Computed values

## Ca3Cu2O4F2 (I4/mmm)
r2SCAN shifted to the HSE06 gap results
refractive index at 589 nm (across c): 2.41
refractive index at 589 nm (along c): 1.79

## KZrSe2F (P21/m)
r2SCAN+rVV10 shifted to the HSE06 gap results
refractive index at 589 nm (nearly perpendicular to the bc plane): 2.19
refractive index at 589 nm (at 3° from c): 2.65
refractive index at 589 nm (along b): 3.65

## tetragonal PaPuN$_2$Se (I4mm)
r2SCAN shifted to the HSE06 gap results
refractive index at 589 nm (across c): 3.89
refractive index at 589 nm (along c): 3.71

## monoclinic (NH$_4$)$_2$Co(SO$_4$)$_2$·6H$_2$O (P2$_1$/c)
r2SCAN+U+rVV10 shifted to the HSE06 gap results
refractive index at 589 nm (nearly perpendicular to the bc plane): 1.53
refractive index at 589 nm (along b): 1.54
refractive index at 589 nm (at 7° from c): 1.54
expt.: refractive index 1.503 (monoclinic, at 589 nm, greatest principal value)

## tetragonal CuMnSbO$_6$ (P4$_2$nm)
r2SCAN+U shifted to the HSE06 gap results
refractive index at 589 nm (across c): 3.47
refractive index at 589 nm (along c): 3.27

## K2LaP2S7 (P21/c)
r2SCAN+rVV10 shifted to the HSE06 gap results
refractive index at 589 nm (at 35° from c): 2.18
refractive index at 589 nm (along b): 2.24
refractive index at 589 nm (at 52° from a): 2.30

## triclinic C$_{15}$H$_{10}$F$_3$N$_5$O$_2$ (P$\bar{1}$)
r2SCAN+rVV10 shifted to the HSE06 gap results
refractive index at 589 nm (at 39° from c): 1.65
refractive index at 589 nm (at 32° from a): 2.06
refractive index at 589 nm (at 17° from b): 2.14

## orthorhombic Bi(SeO$_3$)Cl (P2$_1$2$_1$2$_1$)
r2SCAN shifted to the HSE06 gap + spin-orbit coupling results
refractive index at 589 nm (along a): 2.09
refractive index at 589 nm (along b): 2.22
refractive index at 589 nm (along c): 2.12

## La2WC3 (Cmce)
r2SCAN shifted to the HSE06 gap results
refractive index at 589 nm (along a): 3.61
refractive index at 589 nm (along b): 4.03
refractive index at 589 nm (along c): 3.41

## monoclinic lithium thallium mercury telluride LiTlHgTe$_2$ (C2/m)
r2SCAN+rVV10 shifted to the HSE06 gap results
refractive index at 589 nm (nearly perpendicular to the bc plane): 3.46
refractive index at 589 nm (at 4° from c): 3.96
refractive index at 589 nm (along b): 4.50

## monoclinic bismuth gallium oxide BiGaO$_3$ (Cm)
r2SCAN shifted to the HSE06 gap results
refractive index at 589 nm (at 14° from c): 2.19
refractive index at 589 nm (along b): 2.33
refractive index at 589 nm (at 17° from a): 2.34

## orthorhombic cesium nickel gold oxide Cs$_2$NiAuO$_4$ (Fdd2)
r2SCAN+U+rVV10 shifted to the HSE06 gap results
refractive index at 589 nm (along a): 2.16
refractive index at 589 nm (along b): 1.93
refractive index at 589 nm (along c): 1.64

## monoclinic cesium sodium fluoride CsNaF$_3$ (C2/m)
r2SCAN shifted to the HSE06 gap results
refractive index at 589 nm (along b): 1.41
refractive index at 589 nm (along c): 1.42
refractive index at 589 nm (perpendicular to the bc plane): 2.23

## monoclinic calcium lead tin sulfide CaPb$_2$SnS$_4$ (P2/m)
r2SCAN+rVV10 shifted to the HSE06 gap results
refractive index at 589 nm (along b): 4.08
refractive index at 589 nm (at 51° from c): 4.16
refractive index at 589 nm (at 32° from a): 4.09

## triclinic C$_{15}$H$_9$NO$_6$ (P$\bar{1}$)
r2SCAN+rVV10 shifted to the HSE06 gap results
refractive index at 589 nm (at 60° from a): 1.65
refractive index at 589 nm (at 31° from c): 2.15
refractive index at 589 nm (at 21° from b): 2.31

## orthorhombic C$_{14}$H$_{18}$N$_3$OP (Cmc2$_1$)
r2SCAN+rVV10 shifted to the HSE06 gap results
refractive index at 589 nm (along a): 1.94
refractive index at 589 nm (along b): 1.77
refractive index at 589 nm (along c): 1.68

## monoclinic C$_{13}$H$_{16}$O (Cc)
r2SCAN+rVV10 shifted to the HSE06 gap results
refractive index at 589 nm (at 42° from c): 1.70
refractive index at 589 nm (along b): 1.77
refractive index at 589 nm (at 27° from a): 1.79

## K-phase YSiO2N (C2/c)
r2SCAN shifted to the HSE06 gap results
refractive index at 589 nm (along b): 1.85
refractive index at 589 nm (nearly perpendicular to the bc plane): 1.85
refractive index at 589 nm (at 4° from c): 1.94

## orthorhombic K$_5$CrO$_4$F$_2$ (Amm2)
r2SCAN+U shifted to the HSE06 gap results
refractive index at 589 nm (along a): 1.62
refractive index at 589 nm (along b): 1.61
refractive index at 589 nm (along c): 1.60

## orthorhombic BaCeCuTeS$_2$ (Cmcm)
r2SCAN+rVV10 shifted to the HSE06 gap results
refractive index at 589 nm (along a): 2.58
refractive index at 589 nm (along b): 2.45
refractive index at 589 nm (along c): 2.57